Cu2Ca2SbAs [P-6m2] by GGA-PBEsol => elastic stiffness constant C33 70.45 GPa, elastic stiffness constant C44 34.79 GPa, polycrystalline Poisson's ratio ν (Hill average) 0.240, vL (polycrystal) 4.678 km/s, transverse sound velocity vt of the polycrystalline aggregate 2.737 km/s, Debye temperature from elastic wave velocities 327.6 K
Mg4GaB4N [P-3m1] by r²SCAN => calculated bandgap energy 0.00 eV
GaCo3Fe2 [P-3m1] by r²SCAN (remark: metallic, and in good metals electrons carry most of the heat) => bulk-to-shear modulus ratio 1.85, P-wave velocity VP 6.43 km/s, S-wave velocity VS 3.60 km/s, mean sound velocity vm 4.01 km/s, Debye temperature TD 530 K, κph,min 1.5 W/m·K
a-Si–Mg–O–N (30.5 at.% Si, 9.1 at.% Mg, 41.1 at.% O and 19.3 at.% N) by r2SCAN+rVV10 (remark: a learned potential made the glass; this method failed its lab check; its conductivities tend to be low) => κAF at 100 K 0.467 W/m·K, κAF at 150 K 0.700 W/m·K, κAF at 200 K 0.870 W/m·K, κAF at 250 K 0.993 W/m·K, κAF at 400 K 1.21 W/m·K, κAF at 500 K 1.29 W/m·K
rutile germanium oxide, Va_O–Va_Ge complex by PBE0 (remark: v_Ge–v_O can rearrange into a lower defect) => transition level ε(2-/-) measured from the VBM 1.95 eV
C12H12BF2N3O [P-1] by r2SCAN+rVV10 => C45 -0.9 GPa, C46 2.3 GPa, C56 -0.8 GPa
Y4Rh4Pb3Si [I4mm] by r²SCAN => crystallographic density Dx 8.850 g/cm³, average distance from each atom to its closest neighbor 2.726 Å, unit-cell parameter a 6.177 Å, unit-cell edge length c 13.94 Å, mean interatomic distance between silicon and its 4 nearest neighbouring atoms 2.463 Å, mean interatomic distance between lead and its 4 nearest neighbouring atoms 2.821 Å
crystalline ReW/a-HfO2, interfacial oxygen 4.5 nm⁻² by r²SCAN (remark: a learned potential made the glass; this method failed its lab check) => WF_eff 4.626 eV
Ni2Y3B2N3 [I4/mmm] by r²SCAN => L* value 61, redness (a*) 0.00, CIE b* 2, CIELAB chroma C* 2
cobalt triphosphide skutterudite by RPBE => heat of formation -0.46 eV/atom [observed: formation enthalpy = -204.7 kJ/mol (298 K, relative to white phosphorus)]
MoZnN2 [P6_3/mmc] by r²SCAN => K0 276 GPa
ZnMgS2 [Pmn2_1] by r²SCAN => r2SCAN band gap before spin-orbit correction 3.32 eV